Simulation summary

At the MACE-MPA-0 (machine-learned potential) level, Cu$_3$NCl$_2$I (Pm, #6) shows a volume of the unit cell (7 atoms) of 151.8 Å³. According to PBE, Hf2ZrSnS8 (I-42m) has a volume of the unit cell of 504.5 Å³, a number of formula units Z of 2 and a volume per atom of 21.02 Å³. At the MACE-MPA-0 (machine-learned potential) level, Sn3C (R3m) shows a volume of the unit cell (hexagonal axes, 12 atoms) of 286.3 Å³. According to r2SCAN, K$_3$AuSn$_4$ (Pmmn, #59) has a volume of the unit cell of 581.3 Å³ and a number of formula units Z of 2. According to r2SCAN+rVV10, LiCdPS4 (I-4) has a volume of the unit cell (Z = 2) of 322.0 Å³. According to PBEsol, Ba$_2$SnTiO$_6$ (P4mm, #99) has a volume of the unit cell of 133.9 Å³, a number of atoms in the cell of 10 and a volume per atom of 13.39 Å³. At the r2SCAN+rVV10 level, Sc3BiSb2 (Immm) shows a volume of the unit cell of 308.2 Å³ and a number of formula units Z of 2. At the r2SCAN level, HfPt$_6$Sn (P4/mmm, #123) shows a volume of the unit cell (Z = 1) of 129.7 Å³. At the r2SCAN+D3(BJ)-ATM level, CCl$_2$F$_2$ (Fdd2, #43) shows a volume of the unit cell of 786.3 Å³ and a number of formula units Z of 8. According to rev-vdW-DF2, half-Heusler GdPdBi has a volume of the unit cell of 304.3 Å³, a number of atoms in the cell of 12 and a volume per atom of 25.36 Å³. According to r2SCAN+rVV10, Ni$_2$CuAl$_3$ (Cmmm, #65) has a volume of the unit cell (12 atoms) of 144.0 Å³. According to r2SCAN, SnO$_2$ (P6$_2$22, #180) has a volume of the unit cell (Z = 3) of 205.7 Å³ and a volume per atom of 22.85 Å³. At the r2SCAN level, Bi$_2$CdO$_6$ (P-31m, #162) shows a volume of the unit cell (Z = 1) of 127.0 Å³ and a volume per atom of 14.11 Å³. At the r2SCAN+U+rVV10 level, Cu$_7$O$_8$ (C2/m, #12) shows a volume of the unit cell of 316.2 Å³ and a number of formula units Z of 2. According to PET-MAD-S 1.6+D3(BJ) (machine-learned potential), BiBr$_3$ (P2$_1$/c, #14) has a volume of the unit cell of 563.4 Å³, a number of formula units Z of 4 and a volume per atom of 35.22 Å³. At the LDA level, BiAlO$_3$ (R3m, #160) shows a volume of the unit cell (hexagonal axes) of 160.0 Å³ and a number of atoms in the cell of 15. At the r2SCAN level, NiAgAl$_2$ (Fm-3m, #225) shows a volume of the unit cell (16 atoms) of 221.3 Å³. According to SevenNet-l3i5 (machine-learned potential), antiperovskite Ca3PbO (Pm-3m) has a volume of the unit cell (Z = 1) of 116.3 Å³. According to PBEsol, GaAlSb$_2$ (Cm, #8) has a volume of the unit cell of 694.8 Å³ and a number of formula units Z of 6. According to PET-OMat-S (machine-learned potential), CsKAgAuCl6 (P42/mmc) has a volume of the unit cell (Z = 2) of 557.7 Å³ and a volume per atom of 27.88 Å³. At the r2SCAN level, Y4Pt3Si (Pmm2) shows a volume of the unit cell (Z = 1) of 178.4 Å³. According to MACE-MPA-0 (machine-learned potential), RhCo (P6$_3$/mmc, #194) has a volume of the unit cell of 51.69 Å³ and a number of atoms in the cell of 4. At the MACE-MPA-0 (machine-learned potential) level, HfSiO$_4$ (P6$_3$mc, #186) shows a volume of the unit cell of 281.1 Å³ and a number of formula units Z of 2. At the HSE06 level, K2Mg2(SO4)3 (P213) shows a volume of the unit cell of 995.6 Å³ and a number of formula units Z of 4. At the r2SCAN+rVV10 level, NbOF$_3$ (I4, #79) shows a volume of the unit cell of 535.6 Å³ and a number of atoms in the cell of 40. At the r2SCAN level, ordered Mg$_{0.75}$Zn$_{0.25}$O (Cmmm, #65) shows a volume of the unit cell (32 atoms) of 300.8 Å³. According to PBEsol, ScAsO4 (Cmmm) has a volume of the unit cell (Z = 2) of 128.2 Å³. At the HISS level, ZnCd$_4$SSe$_4$ (Imm2, #44) shows a volume of the unit cell (20 atoms) of 530.3 Å³. According to r2SCAN, CrMnFeAs (F-43m, #216) has a volume of the unit cell (Z = 4) of 203.5 Å³ and a volume per atom of 12.72 Å³. According to r2SCAN, Pd$_2$Al (Pnma, #62) has a volume of the unit cell (Z = 4) of 172.1 Å³ and a volume per atom of 14.34 Å³. At the vdW-DF3-opt1 level, half-Heusler ScRhTe shows a volume of the unit cell (12 atoms) of 245.8 Å³ and a volume per atom of 20.48 Å³. At the r2SCAN level, ScMoC$_2$ (P6$_3$/mmc, #194) shows a volume of the unit cell of 88.64 Å³, a number of atoms in the cell of 8 and a volume per atom of 11.08 Å³.